LaYAu₂Bi₄ (P4mm) by PET-OMat-S (machine-learned potential) -> unit-cell volume (Z = 1) 220.8 Å³, volume per atom 27.60 Å³
Cd2Zn4S2Te3Se (Cm) by HSE06 -> unit cell volume (24 atoms) 642.1 Å³, volume per atom 26.76 Å³
In₂Te₂Se (R3̄m) by r2SCAN+rVV10 -> volume of the conventional unit cell (hexagonal axes, Z = 3) 441.3 Å³
Ba₄AsSe₂Cl (P2/m) by LDA -> volume of the conventional unit cell (8 atoms) 269.6 Å³
K₂ZnPb (Cmcm) by r2SCAN+rVV10 -> unit cell volume 565.6 Å³, number of atoms in the cell 16, volume per atom 35.35 Å³
WO₃ (tungsten trioxide) (P4/nmm) by SevenNet-0 (machine-learned potential) -> cell volume 115.6 Å³, number of atoms in the cell 8
FrZnAs (P6̄m2) by r²SCAN -> unit cell volume (3 atoms) 95.20 Å³
Al₆ZrSn (Amm2) by PBEsol -> cell volume V 287.4 Å³, number of formula units Z 2, volume per atom 17.96 Å³